formula; symmetry; case; method; result
NaAlTa(PO4)3; R3c, no. 161; -; DFT-r2SCAN; "energy above hull 0.0 meV/atom; cohesive energy 5.90 eV/atom; density 3.77 g/cm³; formation energy with spin-orbit coupling -2.737 eV/atom"
NpSn2F8; C2/m, no. 12; Mössbauer hyperfine parameters of 237Np; r²SCAN+rVV10; isomer shift against NpAl2 (Np) -4 mm/s
BaSnGe3O9; P-6c2, no. 188; -; DFT-HSE06; theoretical band gap 4.9 eV
ordered Ge1.5Si1.5C; Pmm2, no. 25; under 3 GPa pressure; DFT-HSE06; theoretical smallest direct gap 0.376 eV
Hf3Te2Se; R32, no. 155; -; DFT-PBEsol; "density 11.26 g/cm³; mean distance to the nearest neighbour 2.795 Å; lattice constant a 6.271 Å; lattice constant c 11.30 Å; mean distance from the Hf site to its 6 nearest neighbours 2.816 Å"
C36 HfZn2; -; -; DFT-r2SCAN; "mean on site force constant (Hf) 127 N/m; mean on site force constant (Zn) 103 N/m"
Sc2ZrAl; P4/mmm; -; DFT-r2SCAN; bulk modulus 78 GPa
C21H14NOP; P21, no. 4; -; r²SCAN+rVV10 shifted to the HSE06 gap; "theoretical onset above band gap 0.02 eV; onset of direct absorption at 10 per μm 3.12 eV; direct absorption at 589 nm 0.00 per μm; efficiency of an ideal solar cell 0.5 μm thick by direct absorption 2.4 %"